{"formula": "NiRh4CuAl2", "sg": "#123", "xc": "r²SCAN", "electrons per atom (filled shells, Al 3p)": 2.1, "band centre from the Fermi level (filled shells, Al 3p) [eV]": -3.80}
{"formula": "scheelite LuNbO4", "case": "Lu self-interstitial (Lu_i)", "xc": "HSE", "transition level above valence band (+3/+2) [eV]": 3.43, "transition level below conduction band (+3/+2) [eV]": 1.92, "transition level above valence band (+2/+1) [eV]": 3.71, "transition level below conduction band (+2/+1) [eV]": 1.64}
{"formula": "AgNiS4", "sg": "P2/c", "xc": "r²SCAN", "net moment [μB per atom]": 0.00}
{"formula": "K7O2ICl2", "sg": "#139", "xc": "r2SCAN + SOC", "valence spin splitting [meV]": 0.00, "valence spin splitting coefficient α [eV Å]": 0.00, "conduction spin splitting [meV]": 0.00, "conduction spin splitting coefficient α [eV Å]": 0.00}
{"formula": "NbRuPdCu", "sg": "#47", "xc": "r²SCAN", "resistivity at 300 K [μΩ cm]": 16.2}
{"formula": "La3AgSnSe7", "sg": "#173", "case": "T = 600 K", "xc": "r2SCAN+rVV10", "median free path (heat carriers) [nm]": 13, "median speed (heat carriers) [km/s]": 1.9, "median lifetime (heat carriers) [ps]": 6.9}
{"formula": "Mg3ZnO4", "sg": "Cm", "case": "O 1s core level, reference: IrO2, in space group 136", "xc": "r²SCAN", "binding energy from the valence band top [eV]": 528.29, "binding energy shift [eV]": -1.71, "initial state part of the shift [eV]": -3.94, "screening part of the shift [eV]": 2.23}
{"formula": "V4ZnC3", "sg": "#194", "xc": "r²SCAN", "absorption of a small sphere in water (400 to 700 nm) [μm²/μm³]": 13, "absorption of a small sphere in water (700 to 1350 nm) [μm²/μm³]": 2.9}
{"formula": "BaZn(CO3)F2", "sg": "#176", "xc": "r²SCAN", "energy above hull [meV/atom]": 0.0, "cohesive energy [eV/atom]": 5.25, "density [g/cm³]": 4.99}
{"formula": "TiSnPtS4Se2", "sg": "#8", "xc": "PET-OMat-S+D3(BJ) (machine-learned potential)", "remark": "doubtful: it relaxed to a cell whose proportions differ from the given one's by over 8%", "energy of formation [eV per atom]": -0.71}
{"formula": "La5As4S", "sg": "#71", "xc": "r2SCAN+rVV10", "energy of formation [eV per atom]": -1.99}
{"formula": "Nb4Rh3Pt2", "sg": "#12", "xc": "r²SCAN", "bulk modulus [GPa]": 241}